First-principles data

- Sr₂HgO₂At₂ (C2/m): r2SCAN+rVV10 shifted to the HSE06 gap b-axis refractive index at 589 nm 2.25, n (λ = 589 nm, E at 54° to a) 2.25, principal index of refraction at λ = 589 nm with vibration direction 20° from c 2.36
- C₈H₁₄ClN₃O₄S (P2₁): r2SCAN+rVV10 shifted to the HSE06 gap b-axis refractive index at 589 nm 1.72, n (λ = 589 nm, E at 31° to a) 1.74, principal index of refraction at λ = 589 nm with vibration direction 39° from c 1.75
- C₈H₁₆Br₄S₄Sn (Cmcm): r2SCAN+rVV10 shifted to the HSE06 gap refractive index n along [100] at λ = 589 nm 2.06, b-axis refractive index at 589 nm 1.94, c-axis refractive index at 589 nm 2.13
- InGeF5 (Immm): r2SCAN shifted to the HSE06 gap refractive index n along [100] at λ = 589 nm 1.63, b-axis refractive index at 589 nm 1.60, c-axis refractive index at 589 nm 1.65
- RbB₃O₅ (C2/c): r2SCAN shifted to the HSE06 gap principal index of refraction at λ = 589 nm with vibration direction 51° from c 1.57, b-axis refractive index at 589 nm 1.62, n (λ = 589 nm, E at 37° to a) 1.64
- RhIBr₂ (C2/m): r2SCAN+rVV10 shifted to the HSE06 gap principal index of refraction at λ = 589 nm with vibration direction 7° from c 2.78, refractive index at 589 nm nearly normal to the bc plane 3.07, b-axis refractive index at 589 nm 3.14
- RbSc₃F₁₀ (Pmma): r2SCAN shifted to the HSE06 gap refractive index n along [100] at λ = 589 nm 1.49, b-axis refractive index at 589 nm 1.52, c-axis refractive index at 589 nm 1.50
- NbO(PO4) (P4/n): r2SCAN shifted to the HSE06 gap ordinary-ray index of refraction at a wavelength of 589 nm 1.93, c-axis refractive index at 589 nm 2.03
- ordered SrTe₀.₅Se₀.₅ (P4/mmm): r2SCAN+rVV10 shifted to the HSE06 gap ordinary-ray index of refraction at a wavelength of 589 nm 2.40, c-axis refractive index at 589 nm 2.39
- LiN₂HO₆ (C2/c): r2SCAN shifted to the HSE06 gap principal index of refraction at λ = 589 nm with vibration direction 11° from c 1.40, b-axis refractive index at 589 nm 1.68, n (λ = 589 nm, E at 11° to a) 1.77
- CsRbZrO3 (C2/c): r2SCAN shifted to the HSE06 gap refractive index n along [100] at λ = 589 nm 1.76, refractive index along c* at a wavelength of 589 nm 1.82, b-axis refractive index at 589 nm 1.83
- NaBiWO₄(SeO₄) (I-4): r2SCAN shifted to the HSE06 gap ordinary-ray index of refraction at a wavelength of 589 nm 2.09, c-axis refractive index at 589 nm 2.08
- CaAtBr (C2/m): r2SCAN+rVV10 shifted to the HSE06 gap n (λ = 589 nm, E at 6° to a) 1.98, index of refraction at 589 nm almost perpendicular to the ab-plane 2.00, b-axis refractive index at 589 nm 2.02
- Cs₃AuF₂ (Pmc2₁): r2SCAN+rVV10 shifted to the HSE06 gap refractive index n along [100] at λ = 589 nm 2.11, b-axis refractive index at 589 nm 1.96, c-axis refractive index at 589 nm 1.94
- Cs₂Cu₂USe₄ (C2/m): r2SCAN+rVV10 shifted to the HSE06 gap index of refraction at 589 nm almost perpendicular to the ab-plane 2.43, n (λ = 589 nm, E at 5° to a) 3.02, b-axis refractive index at 589 nm 3.11
- CaCeNb₂O₈ (I-4): r2SCAN shifted to the HSE06 gap ordinary-ray index of refraction at a wavelength of 589 nm 2.34, c-axis refractive index at 589 nm 2.26
- Y₃NS₃ (Pnma): r2SCAN shifted to the HSE06 gap refractive index n along [100] at λ = 589 nm 2.64, b-axis refractive index at 589 nm 2.63, c-axis refractive index at 589 nm 2.63
- Tl₂U₂O₇ (C2/m): r2SCAN shifted to the HSE06 gap b-axis refractive index at 589 nm 2.06, n (λ = 589 nm, E at 51° to a) 2.22, principal index of refraction at λ = 589 nm with vibration direction 29° from c 2.24
- RbCmS₄ (P4/nbm): r2SCAN+rVV10 shifted to the HSE06 gap ordinary-ray index of refraction at a wavelength of 589 nm 2.66, c-axis refractive index at 589 nm 2.24
- tetragonal Rb₂TeI₆: r2SCAN+rVV10 shifted to the HSE06 gap ordinary-ray index of refraction at a wavelength of 589 nm 3.19, c-axis refractive index at 589 nm 3.01
- RbLiSnSe₂ (C2/m): r2SCAN+rVV10 shifted to the HSE06 gap refractive index n along [100] at λ = 589 nm 2.50, b-axis refractive index at 589 nm 2.66, refractive index along c* at a wavelength of 589 nm 3.20
- Am₂Zr₇O₁₆ (R-3): r2SCAN shifted to the HSE06 gap ordinary-ray index of refraction at a wavelength of 589 nm 2.09, c-axis refractive index at 589 nm 2.63
- ordered Hg₀.₅Cd₀.₅Te (P-4m2): r2SCAN+rVV10 shifted to the HSE06 gap ordinary-ray index of refraction at a wavelength of 589 nm 3.43, c-axis refractive index at 589 nm 3.41
- Mg₈ZnN₆ (P6₃/mcm): r2SCAN shifted to the HSE06 gap ordinary-ray index of refraction at a wavelength of 589 nm 2.32, c-axis refractive index at 589 nm 2.37
- SnGe₂O₄ (P4₂/mbc): r2SCAN shifted to the HSE06 gap ordinary-ray index of refraction at a wavelength of 589 nm 2.17, c-axis refractive index at 589 nm 2.23
- NaCN₂H (Pbcm): r2SCAN shifted to the HSE06 gap refractive index n along [100] at λ = 589 nm 1.55, b-axis refractive index at 589 nm 1.98, c-axis refractive index at 589 nm 1.48
- C₅H₁₁N₁₃O₇ (P-1): r2SCAN+rVV10 shifted to the HSE06 gap n (λ = 589 nm, E at 18° to a) 1.47, principal index of refraction at λ = 589 nm with vibration direction 18° from c 1.90, refractive index at 589 nm in a direction 30° from the b axis 2.00
- Na4Sc3AlS8 (R-3m): r2SCAN shifted to the HSE06 gap ordinary-ray index of refraction at a wavelength of 589 nm 2.56, c-axis refractive index at 589 nm 2.32
- Fr₂SeBr₄Cl₂ (I4/mmm): r2SCAN+rVV10 shifted to the HSE06 gap ordinary-ray index of refraction at a wavelength of 589 nm 2.51, c-axis refractive index at 589 nm 2.19
- C6H14N2O10 (P-1): r2SCAN+rVV10 shifted to the HSE06 gap refractive index at 589 nm in a direction 38° from the b axis 1.54, principal index of refraction at λ = 589 nm with vibration direction 42° from c 1.62, n (λ = 589 nm, E at 35° to a) 1.73
- Sr2AsI (R-3m): r2SCAN+rVV10 shifted to the HSE06 gap ordinary-ray index of refraction at a wavelength of 589 nm 2.66, c-axis refractive index at 589 nm 2.58
- Ag3Fe(CN)6 (P-31m): r2SCAN shifted to the HSE06 gap ordinary-ray index of refraction at a wavelength of 589 nm 1.83, c-axis refractive index at 589 nm 2.02